Computed values

When Pt$_{8}$Bi (C2/m) is calculated with PBEsol, the volume of the conventional unit cell (Z = 2) is 287.8 Å³ and the volume per atom is 15.99 Å³.

We ran PBEsol on RbCuF$_{3}$ (Pm$\bar{3}$m) and found that its conventional cell volume (5 atoms) is 66.82 Å³.